Simulation summary

BaMg2P2 (P-3m1) | r2SCAN meta-GGA | atomic volume 25.0 A^3/atom
PaNpF9 (P422) | r2SCAN meta-GGA | crystallographic density D_x 7.93 g cm⁻³ | E_hull (compound itself excluded from the hull) 31 meV per atom | cohesive energy (E_coh) 5.65 eV/atom
1T-titanium(IV) selenide, isolated sheet, thickness of 3 layers | optB88-vdW | energy of cleavage 0.42 J/m^2
BaMg2Bi2 (No. 12) | DFT (PBEsol) | a 8.396 Å | length of lattice vector b 4.859 Å | cell length c 8.164 Å | crystallographic density D_x 6.022 g cm⁻³ | average distance from each atom to its closest neighbor 3.068 Å | mean separation ⟨d⟩ between bismuth and its 4 closest neighbors 2.957 Å; vs lab value: BaMg2Bi2 (Al2CaSi2 type, P-3m1): density 5.95 g/cm³ (X-ray density)